Simulation summary

cubic MnZr4S8 (space group F-43m) by DFT-r2SCAN → modulus of rigidity (G) 22.8 GPa, elastic modulus 60.8 GPa, Poisson ratio (ν) 0.33, density ρ 3.83 g cm⁻³, inverse volume compressibility 59.9 GPa, A^U 0.18
beta-Si3N4 by DFT-PBEsol → calculated E_gap 4.18 eV; vs experiment: Si3N4 (amorphous): band gap = 5.0 eV (298 K)
orthorhombic Rb2Se3 (space group Cmc2_1) by r2SCAN+rVV10 and r2SCAN → longitudinal e_max 0.25 C/m², max. longitudinal piezo coefficient d 8.9 pC/N, max. piezo charge constant d (shear mode) 13.9 pC/N, unsigned hydrostatic piezo coefficient dh 7.9 pC/N, effective g33 along the optimum direction 109 mV m/N, (k_t²)_max 2.5 %
tetragonal MgZnC4N4S4 (space group I-4) by TM (remark: doubtful: it relaxed to a cell whose proportions differ from the given one's by over 8%) → calculated minimum direct band gap 3.884 eV
trigonal CdBrCl (space group P3m1) by r2SCAN+rVV10 → ab-plane effective electron mass 0.32 m_0, electron mass parallel to the c-axis 0.37 m_0
rhombohedral Sc4Ru2PdCu (space group R-3m) by DFT-r2SCAN → density of states at the Fermi energy 0.44 per eV per atom
rhombohedral Cu3TaS3Te (space group R3m), uniaxial strain ε = +2% along [1-100] by MACE-MPA-0 (machine-learned potential) → cell volume per atom 23.1 A^3/atom
BiSbIn2O6 (space group Pmn21), +2% uniaxial strain along [001], other dimensions held by DFT-r2SCAN → mean nearest-neighbor separation 2.115 angstrom, shortest Bi–neighbor distance in the first coordination shell 2.156 angstrom, maximum first-shell bond length around bismuth 2.222 angstrom
rhombohedral MgCd6Se5Te2 (space group R3m) by DFT-r2SCAN → direction-averaged hole mass mh (harmonic mean) 0.334 m_0
double hexagonal close-packed Y by DFT-r2SCAN → ρλ along the worst axis 33.1 ×10⁻¹⁶ Ω m²
PbSnSe2 (space group P4/mmm), +1.6% biaxial strain in the (001) plane, other dimensions held by BEEF-vdW → wavenumber of the lowest-lying optical phonon at the Brillouin zone centre (negative if imaginary) -75.34 1/cm
orthorhombic Y4CuS3 (space group Cmmm) by DFT-r2SCAN → shortest Y–Cu bond length 2.76 angstrom, shortest Y–S bond length 2.78 angstrom
tetragonal Ba3SiO5 (space group I4/mcm), barium 3d core state, reference: barium, in space group 229 by DFT-r2SCAN → core-level binding energy referenced to the VBM 778.86 eV, core-level binding energy shift -1.64 eV, core-level shift excluding final-state screening -3.56 eV, relaxation contribution to the binding energy shift 1.92 eV
orthorhombic Ru3Ga2Ge (space group Cmmm) by DFT-r2SCAN (remark: metallic, and in good metals electrons carry most of the heat) → ratio of bulk to shear moduli (K/G) 2.43, longitudinal wave velocity 5.78 km s⁻¹, shear wave velocity 2.98 km s⁻¹, mean sound speed 3.33 km s⁻¹, Debye temperature 417 K, amorphous limit of the lattice thermal conductivity 1.2 W/mK
tetragonal Ac2SeSBr2 (space group P-4m2), (001)-plane biaxial strain: +1% by DFT-r2SCAN → wavenumber of the lowest-lying optical phonon at the Brillouin zone centre (negative if imaginary) 52.35 1/cm, one-third of the trace of the high-frequency dielectric tensor 4.528, n∞ (orientational average) 2.128, Δn (ne − no) -0.109
monoclinic Ca2RhTiO6 (space group P2_1/c), evaluated at temperature T = 600 K by DFT-r2SCAN → median free path ℓ of the phonons that carry heat 17 nm, median phonon group velocity (heat-carrying modes) 4.0 km s⁻¹, median heat-carrier lifetime 3.1 ps
monoclinic KMnNpTe3 (space group P2_1/m) by r2SCAN+rVV10 → heat of formation -1.13 eV/atom
rhombohedral Fe4Co8Al3Si (space group R-3m) by DFT-r2SCAN → logarithmic volume derivative of the magnetic moment 0.33, inverse volume compressibility 212 GPa
Sr2CoN2 (space group I4/mmm), (001) surface, ending in Sr over N by DFT-r2SCAN → calculated band gap at the surface 0.70 eV
orthorhombic BiTaO4 by DFT-r2SCAN → temperature derivative of thermal pressure in the a direction at room temperature 1.3 MPa/K, b-axis thermal pressure coefficient at room temperature 0.92 MPa/K, temperature derivative of thermal pressure in the c direction at room temperature 0.96 MPa/K
orthorhombic RbBCl3 (space group Pnnm) by r2SCAN + SOC → valence-band spin-splitting energy 0.00 meV, k-linear spin-splitting coefficient of the valence band 0.00 eV Å, conduction band spin-splitting energy 0.00 meV, spin-splitting parameter α of the conduction band 0.00 eV Å
tetragonal SrPdPtAl2 (space group P4/nmm) by DFT-r2SCAN → density of states at the Fermi energy 0.47 per eV per atom
orthorhombic Ag2BiSbS4 (space group Imma), Bi vacancy, growth conditions most conducive to defect formation by r2SCAN with HSE06 band edges (remark: By its imaginary polar vibration the perfect crystal would distort at 0 K, and these numbers are for the undistorted form) → charge-state +1 formation energy (EF at the VB maximum) 0.97 eV, charge-state 0 formation energy (EF at the VB maximum) 0.41 eV, charge-state -1 formation energy (EF at the VB maximum) 0.41 eV, charge-state -2 formation energy (EF at the VB maximum) 0.42 eV, charge-state -3 formation energy (EF at the VB maximum) 0.42 eV
MgZnSe2 (space group I-42d), Se vacancy by r2SCAN+rVV10 with HSE06 band edges → transition level (0/2+) above Ev 1.56 eV, transition level (0/2+) below Ec 1.50 eV, acceptor ionization energy (1−/0) 2.86 eV, acceptor level (1−/0) below Ec 0.20 eV